Calculated properties

Co2 Sn1 Zn1 (Fm-3m), ε_biax = +2.4% in the (110) plane, all other strains zero
functional: PBEsol+DMFT
Sommerfeld coefficient: 15.992 mJ/(mol K²)

Ca1 Co2 Si2, thin (100)-oriented layer, thickness ~10 Å, Pd replacing the outermost Co atoms
functional: PBEsol+DMFT
Sommerfeld coefficient: 12.120 mJ/(mol K²)

Al6 Co5 Pd1 (Cmmm)
functional: PBEsol+DMFT
Sommerfeld coefficient: 31.69 mJ/(mol K²)

ordered AgNiAs0.5P0.5 (P4mm)
functional: PBEsol+DMFT
Sommerfeld coefficient: 5.505 mJ/(mol K²)

ordered Sr0.5Ca0.5Ni4Sn2 (I422)
functional: PBEsol+DMFT
Sommerfeld coefficient: 13.517 mJ/(mol K²)

Mo1 Nb1 Se8 Ti2 (Cm), (100) biaxial strain, ε = +1.5%
functional: PBEsol+DMFT
Sommerfeld coefficient: 37.51 mJ/(mol K²)

Mo1 N1 V1 (P4/nmm), with the lattice vectors of NbMoN
functional: PBEsol+DMFT
Sommerfeld coefficient: 8.082 mJ/(mol K²)

Ag1 Au1 Ni1 Sr1 (R3m)
functional: PBEsol+DMFT
Sommerfeld coefficient: 7.100 mJ/(mol K²)

MoTi2Se3Te3 (P3m1)
functional: PBEsol+DMFT
Sommerfeld coefficient: 7.578 mJ/(mol K²)

Cr2 Fe1 S4 (C2/m)
functional: PBEsol+DMFT
Sommerfeld coefficient: 20.230 mJ/(mol K²)

Mn2InB2 (Cmmm)
functional: PBEsol+DMFT
Sommerfeld coefficient: 23.095 mJ/(mol K²)

ZrTiNi2Ge4 (P4mm)
functional: PBEsol+DMFT
Sommerfeld coefficient: 13.320 mJ/(mol K²)

Co1 Ni1 Te4 (P2/m)
functional: PBEsol+DMFT
Sommerfeld coefficient: 7.296 mJ/(mol K²)

Hf5 Sb2 V1 Zr1 (Amm2)
functional: PBEsol+DMFT
Sommerfeld coefficient: 17.685 mJ/(mol K²)

Fe7 Rh1 Si4 V4 (P-43m), with the lattice vectors of Mn4Fe7RhSi4
functional: PBEsol+DMFT
Sommerfeld coefficient: 96.50 mJ/(mol K²)

Se4 Sn2 Te2 Ti1 (C2/m), under an applied pressure of 1.5 GPa
functional: PBEsol+DMFT
Sommerfeld coefficient: 7.848 mJ/(mol K²)

Cr6AlGe (Pm-3)
functional: PBEsol+DMFT
Sommerfeld coefficient: 19.352 mJ/(mol K²)

CoGe (Pnma)
functional: PBEsol+DMFT
Sommerfeld coefficient: 5.368 mJ/(mol K²)

H6 Li1 Na2 Ni1 (Fm-3m)
functional: PBEsol+DMFT
Sommerfeld coefficient: 6.54 mJ/(mol K²)

Co1 Fe3 Mn2 (P4/mmm)
functional: PBEsol+DMFT
Sommerfeld coefficient: 43.038 mJ/(mol K²)

Fe2 Mo1 N1 Sc1 (P4/mmm)
functional: PBEsol+DMFT
remark: not the ground state
Sommerfeld coefficient: 49.935 mJ/(mol K²)

1T-PdSe2 (P-3m1)
functional: PBEsol+DMFT
Sommerfeld coefficient: 3.096 mJ/(mol K²)

Mo1 Pt1 S6 V1 (Cm)
functional: PBEsol+DMFT
Sommerfeld coefficient: 8.487 mJ/(mol K²)

Co4 Ge2 Ni3 (P-3m1)
functional: PBEsol+DMFT
Sommerfeld coefficient: 104.22 mJ/(mol K²)

Fe1 Ge2 Rh1 Sr2 (P-4m2), with the lattice vectors of Sr2RhFeSi2
functional: PBEsol+DMFT
Sommerfeld coefficient: 24.516 mJ/(mol K²)

Au1 Ni1 Sn1 (P-62m)
functional: PBEsol+DMFT
Sommerfeld coefficient: 6.534 mJ/(mol K²)

Co2 Se3 (P21/m)
functional: PBEsol+DMFT
Sommerfeld coefficient: 8.560 mJ/(mol K²)

Fe1 Rh1 S4(010) surface (P21/c), slab thickness = 11.0 Å
functional: PBEsol+DMFT
Sommerfeld coefficient: 19.446 mJ/(mol K²)

Co1 Ni2 Ti1 (P4/mmm), ε_biax = +2% in the (001) plane, all other strains zero
functional: PBEsol+DMFT
Sommerfeld coefficient: 21.376 mJ/(mol K²)

Co1 Cr5(100) surface (Cmmm), slab thickness = 5.9 Å
functional: PBEsol+DMFT
Sommerfeld coefficient: 61.26 mJ/(mol K²)

Ta2Co3Au2 (R-3m), (0001) surface, 6.6 Å film
functional: PBEsol+DMFT
Sommerfeld coefficient: 55.230 mJ/(mol K²)

Ni5 Ta1 (P2/m)
functional: PBEsol+DMFT
Sommerfeld coefficient: 13.566 mJ/(mol K²)